DFT results

Compound & Symmetry & Theory & Result \\
\hline
orthorhombic ScTeCl & Pmmn & vdW-DF3-opt2 & mean atomic volume 28.1 A^3/atom \\
orthorhombic Na3PaTe4 & Cmmm & HSE06 with spin-orbit coupling & calculated Eg 1.36 eV \\
triclinic LaBr4O2(ClO2) & P-1 & r²SCAN+rVV10 & decomposition energy (negative if stable) 266 meV per atom \\
monoclinic GaCH3Cl2 & C2/m & r²SCAN+D4 & theoretical density 2.23 g/cc \\